DFT results

1. SnHgTeSe (Cm): r2SCAN unit cell volume (Z = 4) 530.0 Å³, volume per atom 33.13 Å³
2. orthorhombic ScGaTe<sub>3</sub> (Cmc2<sub>1</sub>): rVV10 unit cell volume (Z = 4) 639.6 Å³
3. tetragonal Ni<sub>8</sub>Li<sub>3</sub>ZnGe<sub>4</sub> (I4/mmm): MACE-MPA-0 (machine-learned potential) unit cell volume (Z = 2) 385.5 Å³, volume per atom 12.05 Å³
4. hexagonal IrZn<sub>2</sub>Ge (P6<sub>3</sub>/mmc): SevenNet-l3i5 (machine-learned potential) unit cell volume 125.9 Å³, number of formula units Z 2
5. monoclinic In<sub>3</sub>AsS<sub>3</sub> (Cm): HSE06 unit cell volume 398.2 Å³, number of atoms in the cell 14
6. tetragonal Ti<sub>5</sub>PdSb<sub>2</sub> (I4/mcm): PBE unit cell volume (32 atoms) 576.0 Å³
7. triclinic V<sub>2</sub>Si<sub>2</sub>O<sub>7</sub> (P-1): r²SCAN+U unit cell volume 118.8 Å³, number of formula units Z 1
8. tetragonal sodium tetrahydridoborate (NaBH<sub>4</sub>) (P4<sub>2</sub>/nmc): PBEsol unit cell volume 105.8 Å³, number of formula units Z 2
9. rhombohedral Hf<sub>3</sub>Si<sub>3</sub>N<sub>8</sub> (R3): PET-OMat-S (machine-learned potential) unit cell volume (hexagonal axes) 497.7 Å³, number of atoms in the cell 42, volume per atom 11.85 Å³
10. tetragonal PtPdAuGa (P4mm): PET-OMat-S (machine-learned potential) unit cell volume (Z = 1) 63.11 Å³
11. orthorhombic TlAuO<sub>2</sub> (Cmcm): vdW-DF-cx unit cell volume 345.8 Å³, number of formula units Z 4
12. Mg2HgZnS4 (P3m1): HISS unit cell volume 179.7 Å³, number of atoms in the cell 8
13. tetragonal Sr<sub>2</sub>Sm<sub>8</sub>S<sub>9</sub>F<sub>10</sub> (I4/mmm): r2SCAN unit cell volume 1021 Å³, number of formula units Z 2
14. orthorhombic B<sub>3</sub>SbAs<sub>2</sub> (Imm2): PET-OMat-S (machine-learned potential) unit cell volume 184.4 Å³, number of atoms in the cell 12
15. hexagonal MoPt<sub>3</sub> (P6<sub>3</sub>/mmc): MACE-MPA-0 (machine-learned potential) unit cell volume 122.0 Å³, number of formula units Z 2
16. Y3RhIn2Al3 (P-62m): PBEsol unit cell volume (Z = 1) 191.3 Å³
17. Sn2SeTe (P-6m2): PBEsol unit cell volume (4 atoms) 115.9 Å³
18. orthorhombic ordered Sr<sub>1.5</sub>Ca<sub>0.5</sub>Sb (Immm): r²SCAN+rVV10 unit cell volume (12 atoms) 428.8 Å³
19. monoclinic Na<sub>2</sub>LaYO<sub>4</sub> (P2/m): r2SCAN unit cell volume (Z = 1) 119.5 Å³
20. monoclinic Cd<sub>3</sub>Mg<sub>3</sub>Se<sub>2</sub>Te<sub>4</sub> (Cm): MACE-MPA-0 (machine-learned potential) unit cell volume 801.0 Å³, number of formula units Z 2
21. orthorhombic PtNiSi<sub>2</sub> (Pmn2<sub>1</sub>): MACE-MPA-0 (machine-learned potential) unit cell volume (Z = 2) 110.4 Å³
22. Cu3AgGe2S4Te2 (P1): r2SCAN unit cell volume (Z = 1) 262.3 Å³
23. cubic Ba<sub>4</sub>Pt (Pm-3m): HISS unit cell volume 265.9 Å³, number of atoms in the cell 5, volume per atom 53.18 Å³
24. triclinic Ga<sub>3</sub>Sb<sub>3</sub>Te<sub>4</sub>Se<sub>2</sub> (P-1): LDA unit cell volume 316.5 Å³, number of atoms in the cell 12